DFT results

HgCdSiTe4 (Pc) by r2SCAN+rVV10 => magnetic moment per formula unit 0.00 μB